DFT results

| formula | space group | functional | result | measured |
|---|---|---|---|---|
| Cs3CoCl5 | I4/mcm | r2SCAN+U+rVV10 | energy above hull 0.0 meV/atom; density 3.54 g/cm³ | - |
| Ag2Cr2AsS6 | C2/m | DFT-r2SCAN | energy above hull 38 meV/atom; cohesive energy 3.57 eV/atom; density 4.32 g/cm³ | - |
| K4I3Cl | Cmmm | r2SCAN+rVV10 | energy above hull 22 meV/atom; cohesive energy 2.99 eV/atom; density 2.99 g/cm³; formation energy with spin-orbit coupling -1.809 eV/atom | - |
| K3Sn5Cl3F10 | Cmcm | r2SCAN+rVV10 | energy above hull 0.0 meV/atom; cohesive energy 3.99 eV/atom; density 4.07 g/cm³; formation energy with spin-orbit coupling -2.418 eV/atom | - |
| Na5Cr3F14 | P21/c | r2SCAN+U | energy above hull 6 meV/atom; density 3.30 g/cm³ | - |
| palladium trichloride | C2/c | DFT-r2SCAN | energy above hull 0.0 meV/atom; cohesive energy 2.59 eV/atom; density 3.82 g/cm³ | - |
| Cs2CaCrBr6 | C2/m | r2SCAN+U+rVV10 | energy above hull 16 meV/atom; density 4.08 g/cm³ | - |
| RbNa2BiI6 | R3 | r2SCAN+rVV10 | energy above hull 42 meV/atom; cohesive energy 2.54 eV/atom; density 4.36 g/cm³; formation energy with spin-orbit coupling -1.064 eV/atom | - |
| GeSi15 | P-1 | DFT-r2SCAN | energy above hull 2 meV/atom; cohesive energy 4.62 eV/atom; density 2.52 g/cm³ | - |
| K3OsBr2F6 | C2/m | DFT-r2SCAN | energy above hull 63 meV/atom; cohesive energy 3.75 eV/atom; density 3.22 g/cm³; formation energy with spin-orbit coupling -2.205 eV/atom | - |
| BiAlO3 | C2/c | DFT-r2SCAN | energy above hull 67 meV/atom; cohesive energy 5.13 eV/atom; density 8.58 g/cm³; formation energy with spin-orbit coupling -2.153 eV/atom | BiAlO3 (perovskite, R3c): density 8.201 g/cm³ (from unit-cell volume) |
| Ba6CuAu3 | P21/m | DFT-r2SCAN | energy above hull 63 meV/atom; cohesive energy 3.08 eV/atom; density 5.91 g/cm³; formation energy with spin-orbit coupling -0.442 eV/atom | - |
| AgSbS3 | R-3 | r2SCAN+rVV10 | energy above hull 37 meV/atom; cohesive energy 3.21 eV/atom; density 4.95 g/cm³; formation energy with spin-orbit coupling -0.170 eV/atom | - |
| C4H14N2O10Te2V2 | P21/c | r2SCAN+U+rVV10 | energy above hull 175 meV/atom; density 3.09 g/cm³; formation energy with spin-orbit coupling -0.902 eV/atom | - |
| RaAm(PO4)2 | C2/c | DFT-r2SCAN | energy above hull 0.0 meV/atom; cohesive energy 5.66 eV/atom; density 6.84 g/cm³; formation energy with spin-orbit coupling -2.919 eV/atom | - |
| SrAcAgS3 | Cmcm | r2SCAN+rVV10 | energy above hull 77 meV/atom; cohesive energy 4.91 eV/atom; density 5.55 g/cm³; formation energy with spin-orbit coupling -1.875 eV/atom | - |
| Sr6Mg7H26 | C2/m | DFT-r2SCAN | energy above hull 3 meV/atom; cohesive energy 2.61 eV/atom; density 2.60 g/cm³ | - |
| CuSbF7 | Imma | DFT-r2SCAN | energy above hull 0.0 meV/atom; cohesive energy 3.66 eV/atom; density 3.75 g/cm³; formation energy with spin-orbit coupling -2.255 eV/atom | - |
| AcSnSbO6 | P-31c | DFT-r2SCAN | energy above hull 0.0 meV/atom; cohesive energy 5.30 eV/atom; density 6.95 g/cm³; formation energy with spin-orbit coupling -2.365 eV/atom | - |
| LaAg3Cl6 | R-3 | r2SCAN+rVV10 | energy above hull 80 meV/atom; cohesive energy 3.63 eV/atom; density 4.30 g/cm³ | - |
| C7H6N2O3S2 | C2/c | r2SCAN+rVV10 | energy above hull 180 meV/atom; cohesive energy 4.95 eV/atom; density 1.88 g/cm³ | - |
| Mn(HF2)F3 | C2/c | r2SCAN+U+rVV10 | energy above hull 54 meV/atom; density 3.28 g/cm³ | - |
| Rb4CoO4 | P-1 | r2SCAN+U | energy above hull 0.0 meV/atom; density 4.09 g/cm³ | - |
| Na2MnPd2O6 | C2/m | r2SCAN+U | energy above hull 107 meV/atom; density 5.13 g/cm³ | - |